Simulation summary

Compound & Space group & Theory & Remark & Result \\
\hline
BaYZn$_2$ & P4/mmm, #123 & r2SCAN & - & intensity reflection coefficient at 450 nm 54 %; intensity reflection coefficient at 550 nm 54 %; intensity reflection coefficient at 633 nm 52 %; intensity reflection coefficient at 650 nm 52 % \\
Mg3Zn2In & P4/mmm & r2SCAN & - & ε$_1$ at 633 nm -19; imaginary part of the dielectric constant at a wavelength of 633 nm 14 \\
EuAg2GeSi & I4mm & PET-OMat-S (machine-learned potential) & without LO-TO splitting & ω$_{max}$(Γ) 347 1/cm \\
Mn3Po2Te & Pmmn & r2SCAN+rVV10 & - & rigidity modulus 13 GPa; elastic modulus 32 GPa \\